TiAgZn4 (P6/mmm); r2SCAN; abs. cross section per particle volume (small sphere in water, 400–700 nm) 15 μm²/μm³; abs. cross section per particle volume (small sphere in water, 700–1350 nm) 6.9 μm²/μm³
MoPd4Pt (P2/m, no. 10); r2SCAN; abs. cross section per particle volume (small sphere in water, 400–700 nm) 10 μm²/μm³; abs. cross section per particle volume (small sphere in water, 700–1350 nm) 2.5 μm²/μm³
RuRh2Ga4 (I4/mmm, no. 139); r2SCAN; abs. cross section per particle volume (small sphere in water, 400–700 nm) 18 μm²/μm³; abs. cross section per particle volume (small sphere in water, 700–1350 nm) 6.0 μm²/μm³
Y2CuAl3 (P63/mmc, no. 194); r2SCAN; abs. cross section per particle volume (small sphere in water, 400–700 nm) 16 μm²/μm³; abs. cross section per particle volume (small sphere in water, 700–1350 nm) 6.3 μm²/μm³